Simulation summary

1. Dy5Tl3 (P63/mcm): DFT (r2SCAN) Dy 5d orbital occupancy per atom 1.9, occupied Dy 5d band center relative to the Fermi level -1.31 eV, Tl 6s orbital occupancy per atom 1.3, occupied Tl 6s band center relative to the Fermi level -6.70 eV, Tl 6p orbital occupancy per atom 2.5, occupied Tl 6p band center relative to the Fermi level -1.34 eV
2. V₆Au (R-3, #148): DFT (r2SCAN) V 3d orbital occupancy per atom 4.0, occupied V 3d band center relative to the Fermi level -1.49 eV, Au 5d orbital occupancy per atom 9.5, occupied Au 5d band center relative to the Fermi level -5.73 eV
3. ordered NiGa₀.₅Al₁.₅ (P-4m2, #115): DFT (r2SCAN) Al 3p orbital occupancy per atom 2.1, occupied Al 3p band center relative to the Fermi level -3.60 eV
4. Ac₂VN₃ (C2/c, #15): DFT (r2SCAN) Ac 6d orbital occupancy per atom 1.5, occupied Ac 6d band center relative to the Fermi level -3.30 eV, Ac 5f orbital occupancy per atom 0.4, occupied Ac 5f band center relative to the Fermi level -3.41 eV, V 3d orbital occupancy per atom 3.3, occupied V 3d band center relative to the Fermi level -3.63 eV
5. Hf₂Ni₂Ir₂ZnAl (P-4m2, #115): DFT (r2SCAN) Hf 5d orbital occupancy per atom 3.2, occupied Hf 5d band center relative to the Fermi level -3.40 eV, Ni 3d orbital occupancy per atom 8.9, occupied Ni 3d band center relative to the Fermi level -2.12 eV, Ir 5d orbital occupancy per atom 8.1, occupied Ir 5d band center relative to the Fermi level -3.40 eV
6. Cs₃ThI₇ (Cm, #8): r2SCAN+rVV10 Cs 5p orbital occupancy per atom 6.0, occupied Cs 5p band centre relative to the VBM -7.82 eV, Th 6d orbital occupancy per atom 2.2, Th 5f orbital occupancy per atom 0.6, occupied Th 5f band centre relative to the VBM -1.40 eV, I 5p orbital occupancy per atom 5.5
7. La₄Rh₄O₁₁ (Pm, #6): DFT (r2SCAN) O 2p orbital occupancy per atom 4.8, occupied O 2p band centre relative to the VBM -4.04 eV
8. LiBiB2O5 (C2/c): DFT (r2SCAN) Bi 6s orbital occupancy per atom 1.8, occupied Bi 6s band centre relative to the VBM -7.95 eV, Bi 6p orbital occupancy per atom 1.3, occupied Bi 6p band centre relative to the VBM -3.54 eV, B 2p orbital occupancy per atom 1.1, occupied B 2p band centre relative to the VBM -4.80 eV
9. Tl₅PaS₄ (C2/m, #12): r2SCAN+rVV10 Tl 6s orbital occupancy per atom 1.7, occupied Tl 6s band center relative to the Fermi level -6.09 eV, Tl 6p orbital occupancy per atom 1.1, Pa 6d orbital occupancy per atom 2.3, Pa 5f orbital occupancy per atom 1.8, occupied Pa 5f band center relative to the Fermi level -1.59 eV
10. BaAg6Ge2 (P4/mmm): DFT (r2SCAN) Ba 5p orbital occupancy per atom 6.0, occupied Ba 5p band center relative to the Fermi level -13.46 eV, Ag 4d orbital occupancy per atom 9.9, occupied Ag 4d band center relative to the Fermi level -4.81 eV, Ge 4s orbital occupancy per atom 1.6, occupied Ge 4s band center relative to the Fermi level -8.45 eV
11. Ag₇BiF₁₂ (R-3, #148): DFT (r2SCAN) Ag 4d orbital occupancy per atom 9.7, occupied Ag 4d band center relative to the Fermi level -1.81 eV, Bi 6s orbital occupancy per atom 1.8, occupied Bi 6s band center relative to the Fermi level -8.46 eV, Bi 6p orbital occupancy per atom 1.0, occupied Bi 6p band center relative to the Fermi level -5.24 eV
12. Ga2Al4O9 (P-3c1): DFT (r2SCAN) Ga 4s orbital occupancy per atom 0.5, occupied Ga 4s band centre relative to the VBM -5.69 eV, Ga 4p orbital occupancy per atom 0.8, occupied Ga 4p band centre relative to the VBM -3.66 eV, Al 3p orbital occupancy per atom 0.7, occupied Al 3p band centre relative to the VBM -3.61 eV
13. C₁₅H₁₆BrNO₄ (P2₁, #4): r2SCAN+rVV10 N 2p orbital occupancy per atom 3.5, occupied N 2p band centre relative to the VBM -6.08 eV, Br 4p orbital occupancy per atom 5.0, occupied Br 4p band centre relative to the VBM -1.80 eV
14. Ca₃Pd₄As₄ (Pmmm, #47): DFT (r2SCAN) Pd 4d orbital occupancy per atom 9.3, occupied Pd 4d band center relative to the Fermi level -3.19 eV, As 4s orbital occupancy per atom 1.7, occupied As 4s band center relative to the Fermi level -11.46 eV, As 4p orbital occupancy per atom 4.0, occupied As 4p band center relative to the Fermi level -3.43 eV
15. Rb₄NaCe₃S₈ (R-3m, #166): r2SCAN+rVV10 Rb 4p orbital occupancy per atom 6.0, occupied Rb 4p band center relative to the Fermi level -11.10 eV, Ce 5d orbital occupancy per atom 2.0, Ce 4f orbital occupancy per atom 1.0, occupied Ce 4f band center relative to the Fermi level -1.23 eV, S 3p orbital occupancy per atom 4.8
16. Ag₂Pb₃Se₄ (C2/m, #12): r2SCAN+rVV10 Ag 4d orbital occupancy per atom 9.8, occupied Ag 4d band centre relative to the VBM -3.70 eV, Pb 6s orbital occupancy per atom 1.9, occupied Pb 6s band centre relative to the VBM -7.42 eV, Pb 6p orbital occupancy per atom 1.6, Se 4p orbital occupancy per atom 4.7